Simulation summary

Crystal	Space group	Case	Functional	Remark	Result
tetragonal IrCo12Ga3	P4/mmm	-	SevenNet-0 (machine-learned potential)	-	bulk modulus K 186 GPa
SrAg2GeSe2S2	C2	-	DFT-r2SCAN	-	ion-clamped dielectric constant 6.63; ionic contribution to the dielectric constant 7.43; optical refractive index 2.57; birefringence δ 0.276; below-gap reflectance 0.194; electronic part of the polarisability (α_el) 30.1 Å³ per formula unit
trigonal KNiO6I	P312	ε = +2.4% along [0001], all other strain components zero	DFT-r2SCAN	doubtful	effective mass of electrons 4.12 m_e
Au3IrOF4	P1	-	DFT-r2SCAN	-	ρ_calc 11.29 g/cm³; energy relative to competing phases 19 meV atom⁻¹; cohesion energy 3.59 eV atom⁻¹; Fermi-level density of states 0.27 per eV per atom
orthorhombic LuPtGe	Pnma	-	DFT-r2SCAN	-	L* 72; a* (CIELAB colour) -2; b* 3; CIELAB chroma C* 4
triclinic Ti13Te24	P-1	-	r2SCAN+rVV10	-	electronic density of states N(E_F) with SO coupling 0.53 per eV per atom
Ho2Ni12As7	P-6	-	DFT-r2SCAN	4f levels left out	calculated energy gap 0.00 eV
monoclinic BiZnO2F	P2_1/m	-	r2SCAN + SOC	-	VB spin splitting 0.00 meV; valence-band spin-splitting coefficient α 0.00 eV Å; conduction-band spin splitting 0.00 meV; linear spin-splitting coefficient of the conduction band 0.00 eV Å